DFT results

When ordered Ga0.25Al0.25In0.5As0.5P0.25Sb0.25 (space group No. 6) is calculated with DFT-LDA, the unit cell volume is 205.1 Å³ and the number of atoms in the cell is 8. We ran PET-MAD-S 1.6 (machine-learned potential) on In2Al2PSb3 (space group Cm) and found that its cell volume (16 atoms) is 474.8 Å³. When KAu3Ge2 (space group Cmcm) is calculated with r²SCAN, the unit cell volume is 541.2 Å³, the number of atoms in the cell is 24 and the volume per atom is 22.55 Å³. When HfPo (space group No. 225) is calculated with OFR2, the unit cell volume (8 atoms) is 210.3 Å³ and the volume per atom is 26.29 Å³. When ilmenite NiO3Ti is calculated with r²SCAN (remark: not the ground state), the unit cell volume (hexagonal axes) is 300.1 Å³ and the number of formula units Z is 6. When chalcopyrite ZnGeP2 (space group I-42d) is calculated with GGA-PBE, the cell volume V is 328.0 Å³ and the number of atoms in the cell is 16. When MgS2Zn (space group No. 115) is calculated with DFT-LDA, the unit cell volume is 80.41 Å³ and the number of formula units Z is 1. When Al3As4B (space group No. 8) is calculated with GFN1-xTB (tight binding), the cell volume V is 309.3 Å³ and the number of atoms in the cell is 16. We ran PET-OMAD-S (machine-learned potential) on Al2PdZn (space group No. 225) and found that its conventional cell volume (Z = 4) is 230.9 Å³ and its volume per atom is 14.43 Å³. We ran r²SCAN on PdCuZn6 (space group R-3m) and found that its unit cell volume (hexagonal axes, 24 atoms) is 325.0 Å³ and its volume per atom is 13.54 Å³. When BiS6Ta3 (space group No. 182) is calculated with r²SCAN, the volume of the unit cell (20 atoms) is 416.0 Å³. We ran vdW-DF on HfNbSe8Zr2 (space group No. 12) and found that its unit cell volume is 646.1 Å³, its number of atoms in the cell is 24 and its volume per atom is 26.92 Å³. When spinel Ga2O4Zn is calculated with MACE-MPA-0 (machine-learned potential), the unit cell volume is 605.6 Å³ and the number of formula units Z is 8. When CdS4Zn3 (space group No. 221) is calculated with HSE, the unit cell volume is 139.9 Å³ and the number of formula units Z is 1. We ran r²SCAN on KSbO2 (space group C2/c) and found that its cell volume is 300.5 Å³ and its number of atoms in the cell is 16. When ClF3PdTl2 (space group No. 38) is calculated with r²SCAN, the unit cell volume is 305.0 Å³ and the number of atoms in the cell is 14.